DFT results

DFT (PBEsol) gives rhombohedral Co₄Ga₃Ge (R3) a cell volume V (hexagonal axes) of 287.0 Å³, a number of formula units Z of 3 and a volume per atom of 11.96 Å³.

DFT (r2SCAN) gives rhombohedral Ga₂C (R-3m) a cell volume V (hexagonal axes, Z = 3) of 123.8 Å³ and a volume per atom of 13.76 Å³.

SevenNet-l3i5 (machine-learned potential) predicts that orthorhombic CeCuIn₂ (Cmcm) (remark: doubtful: it relaxed to a cell whose proportions differ from the given one's by over 8%) has a cell volume V (Z = 4) of 367.3 Å³.

rev-vdW-DF2 gives rhombohedral LuClAt₂ (R3m) a cell volume V (hexagonal axes, 12 atoms) of 418.2 Å³.

PET-OMAD-S (machine-learned potential) gives Cu4Al3 (C2/m) a cell volume V (14 atoms) of 179.4 Å³.

SevenNet-0 (machine-learned potential) gives rhombohedral ordered Mg₀.₅Cd₀.₅Se (R3m) a cell volume V (hexagonal axes, 12 atoms) of 340.9 Å³.

PET-MAD-S 1.6 (machine-learned potential) predicts that orthorhombic Cs₂Ca₂H₂Cl₃F (Fmmm) has a cell volume V (Z = 4) of 1021 Å³ and a volume per atom of 25.53 Å³.

LDA+SOC predicts that Li2ZrTeO6 (R3) has a cell volume V (hexagonal axes, 30 atoms) of 311.3 Å³ and a volume per atom of 10.38 Å³.

DFT (r2SCAN) gives trigonal Pt₃Ni₄Ge₄ (P3m1) a cell volume V (Z = 1) of 155.9 Å³.

RPBE predicts that Laves phase CsBi2 (Fd-3m) has a cell volume V of 1005 Å³ and a number of formula units Z of 8.

r2SCAN+rVV10 gives rhombohedral BaTiF₆ (barium fluorotitanate) (R-3m) a cell volume V (hexagonal axes) of 336.5 Å³, a number of formula units Z of 3 and a volume per atom of 14.02 Å³.

r2SCAN+D3(BJ) predicts that trigonal ScInAl₂N₄ (P3m1) has a cell volume V of 100.2 Å³ and a number of formula units Z of 1.

DFT (r2SCAN) gives rhombohedral Li₆Ir₂Zn (R-3m) a cell volume V (hexagonal axes, Z = 3) of 359.9 Å³.

DFT (r2SCAN) predicts that tetragonal KBa₂IrO₄ (I4/mmm) has a cell volume V of 285.0 Å³ and a number of atoms in the cell of 16.

DFT (r2SCAN) gives orthorhombic HgCdSeTe (P222₁) a cell volume V of 258.1 Å³ and a number of formula units Z of 2.

DFT (PBEsol) gives monoclinic TiCrP₈ (C2) a cell volume V (Z = 2) of 310.9 Å³.

DFT (r2SCAN) predicts that beta-trisilicon tetranitride has a cell volume V (14 atoms) of 145.6 Å³.

r2SCAN+D3(BJ) predicts that CSe2 (Cmce) (remark: doubtful: two programs disagree under rVV10) has a cell volume V of 346.4 Å³, a number of formula units Z of 4 and a volume per atom of 28.87 Å³.

vdW-DF predicts that trigonal HfPtSe₃Te (P3m1) has a cell volume V of 166.5 Å³ and a number of atoms in the cell of 6.

r2SCAN+rVV10 gives tetragonal Tl₅Te₂I (I4/mcm) a cell volume V (32 atoms) of 1098 Å³ and a volume per atom of 34.31 Å³.

DFT (PBE) gives argutite (germanium(IV) oxide) a cell volume V (6 atoms) of 59.32 Å³.

LAK predicts that rhombohedral MgZnO₂ (R3m) has a cell volume V (hexagonal axes) of 144.9 Å³ and a number of formula units Z of 3.

r2SCAN+rVV10 predicts that MnS2 (Pnnm) has a cell volume V (Z = 2) of 103.0 Å³.

SevenNet-l3i5 (machine-learned potential) gives delafossite CuInO2 (R-3m) a cell volume V (hexagonal axes, 12 atoms) of 170.3 Å³ and a volume per atom of 14.19 Å³.